r²SCAN gives C3 Mn1 S6 Ta6 (C2/m) an average Mn Bader charge of 1.30 e, an average Ta Bader charge of 1.88 e, an average C Bader charge of -2.05 e and an average S Bader charge of -1.07 e. r²SCAN gives MnPdCu4 (C2/m) a resistivity–mean free path product along the worst axis of 12.4 ×10⁻¹⁶ Ω m² and a spin polarization of the current of 35 %. r²SCAN predicts that Hf2Co (Fd-3m) (remark: has imaginary modes; without LO-TO splitting) has a maximum zone-center phonon frequency (no LO-TO splitting) of 185 cm-1. LDA gives Co5 Pd1 (P-3m1) (at p = 15 GPa) a computed VBM–CBM gap of 0.00 eV. r²SCAN+rVV10 shifted to the HSE06 gap predicts that C8H10N2 (P21/c) has an index of refraction at 589 nm for light polarized 17° from the c-axis of 1.57, an index of refraction along b at a wavelength of 589 nm of 1.58 and a RI at 589 nm (vibration direction 43° from a) of 1.82. LDA gives zinc-blende AlAs (F-43m) a compressional wave velocity v_p of 5.86 km s⁻¹, a shear wave velocity of 3.30 km s⁻¹ and a Debye temperature θ_D of 385 K. In experiments on it, the longitudinal speed of sound is 5.7 km/s (approximate, derived from GaAs/AlAs superlattice line frequencies with elastic model, along growth axis, Raman folded acoustic phonons) and the Debye temperature is 417 K (sphalerite). r²SCAN gives Sr5Zn4Ga (P4/mmm) a reflectance dip wavelength of 700 nm and a dip reflectivity R_dip of 59 %. r²SCAN0, of the electrons alone, at long wavelengths predicts that La4 O9 Zn3 (Pnma) has a double refraction of 0.064 and a n of 2.014. r²SCAN gives Cu1 Ta1 Zn1 (I4mm) a modulus of rigidity (G) of 74.5 GPa, a Young's modulus of 194 GPa, a lateral contraction ratio ν of 0.30, a ρ of 12 g/cc, a bulk modulus −V(∂P/∂V) of 164 GPa and a universal anisotropic index of 0.93. r²SCAN predicts that Ca1 In1 La1 (P3m1) has a plasma frequency of 0.72 eV, a root mean square (RMS) electron velocity on the Fermi surface of 2.57 ×10⁵ m/s, an electrical resistivity times electron MFP of 279 ×10⁻¹⁶ Ω m², a smallest principal plasma frequency of 0.68 eV, a max. plasma freq. of 0.74 eV and a figure of merit ρλ along the optimal transport axis of 275 ×10⁻¹⁶ Ω m². r²SCAN+rVV10 shifted to the HSE06 gap predicts that As1 Ba6 P3 (R3) has a computed energy difference ΔE (absorption onset minus band gap) of 0.27 eV, a direct absorption onset at α = 10 μm⁻¹ of 2.12 eV, a direct absorption coefficient at 589 nm of 8.7 per μm and an ideal solar conversion efficiency of a 0.5 micron thick PV cell without phonon-assisted absorption of 24.7 %. r²SCAN+rVV10 with HSE06 band edges gives Cl vacancy in ThCl4 (I41/amd) (remark: further charges may be stable) a FWHM at 300 K of the luminescence from hole capture by a centre of charge 0 of 0.52 eV.